| Crystal | Symmetry | Case | Method | Energy in LDA above the mixture of its competing phases [meV per atom] |
|---|---|---|---|---|
| Sr1 Zn12 | Fm$\bar{3}$c | compare: mixture | LDA against the same mixture relaxed again | 3 |
| Hf2ZnGe2As2 | P-4m2 | compare: mixture | LDA against the same mixture relaxed again | 13 |
| Al1 Ca1 Cu2 | P6$_3$/mmc | compare: mixture | LDA against the same mixture relaxed again | 5 |